DFT results

formula, space group, method, result
AuIn, Pm-3m, PET-OMAD-S (machine-learned potential), volume of the unit cell 40.13 Å³; number of atoms in the cell 2
YB2C2, I4/mcm, r²SCAN, volume of the unit cell 204.6 Å³; number of atoms in the cell 20
trirutile-type magnesium tantalate, -, RPBE, volume of the unit cell 215.6 Å³; number of atoms in the cell 18; volume per atom 11.98 Å³
antiferroelectric potassium cyanide, -, HSE, volume of the unit cell (6 atoms) 138.8 Å³
Ba2NbO6Pb, P4/mmm, MACE-MPA-0 (machine-learned potential), volume of the unit cell 163.2 Å³; number of formula units Z 1; volume per atom 16.32 Å³
BiK4Pu3Se8, R-3m, r²SCAN+rVV10, volume of the unit cell (hexagonal axes) 1440 Å³; number of formula units Z 3
Co4GaV3, P4/mmm, r²SCAN, volume of the unit cell (Z = 1) 95.12 Å³
chalcopyrite magnesium germanium phosphide, -, r²SCAN, volume of the unit cell 351.8 Å³; number of atoms in the cell 16
F4FeNa2, Pbam, r²SCAN+U, volume of the unit cell 172.1 Å³; number of formula units Z 2
Pd4RhY5, P4/mmm, PET-OMat-S (machine-learned potential), volume of the unit cell (10 atoms) 214.3 Å³
CNd2Os2Sn, Immm, r²SCAN, volume of the unit cell 259.7 Å³; number of formula units Z 2
Ni6PbSn, Cmmm, GGA-PBEsol, volume of the unit cell (Z = 2) 204.6 Å³
CuAgCd2Ga2Se6, P1, PET-MAD-S 1.6 (machine-learned potential), volume of the unit cell (Z = 1) 301.1 Å³
BaLi3P3Sr2, R32, GAM, "volume of the unit cell (hexagonal axes, 27 atoms) 649.9 Å³"
Ag2Cl6Zn, C2, r²SCAN+rVV10, volume of the unit cell (Z = 2) 415.3 Å³
LiNaRaSe4Sn, I-4, r²SCAN+D3(BJ), volume of the unit cell 461.2 Å³; number of atoms in the cell 16
O6TeW, P4/mmm, DFT-LDA, volume of the unit cell 107.7 Å³; number of formula units Z 1
Rb3ReH6, Fm-3m, PET-OMat-S (machine-learned potential), volume of the unit cell (Z = 4) 722.9 Å³; volume per atom 18.07 Å³
magnesium cyanamide (MgCN2), R-3m, HSE, "volume of the unit cell (hexagonal axes, Z = 3) 130.9 Å³"
B20-type manganese monogermanide, -, GGA-PBE, volume of the unit cell (Z = 4) 107.8 Å³
Ba2O6SrW, I4/m, r²SCAN, volume of the unit cell (20 atoms) 316.2 Å³
GeNaO4Rh, Pnma, r²SCAN, volume of the unit cell 344.7 Å³; number of formula units Z 4
Mo2S10Sn3, C2/m, rev-vdW-DF2, volume of the unit cell 634.9 Å³; number of atoms in the cell 30
Ca2MgTe3, R-3m, r²SCAN+rVV10, "volume of the unit cell (hexagonal axes, 18 atoms) 538.9 Å³"
S4TaW, Pm, rev-vdW-DF2, volume of the unit cell (Z = 1) 111.0 Å³
CoNiPt2, P-1, MACE-MPA-0 (machine-learned potential), volume of the unit cell 54.79 Å³; number of formula units Z 1; volume per atom 13.70 Å³
Er5Si3, P63/mcm, r²SCAN, volume of the unit cell (16 atoms) 376.3 Å³
Co6NbW, P-3m1, PET-OMat-S (machine-learned potential), volume of the unit cell 188.6 Å³; number of atoms in the cell 16; volume per atom 11.79 Å³
Al5As5GaIn2N3, Pm, PET-MAD-S 1.6 (machine-learned potential), volume of the unit cell 295.0 Å³; number of atoms in the cell 16; volume per atom 18.44 Å³
F5H4K, P422, r²SCAN+rVV10, volume of the unit cell 250.4 Å³; number of formula units Z 2
ordered In0.5Ga0.5Pd, Cmcm, PET-OMat-S (machine-learned potential), volume of the unit cell (16 atoms) 267.6 Å³
MnNi9Ga2, P4/mmm, r²SCAN, volume of the unit cell (12 atoms) 133.3 Å³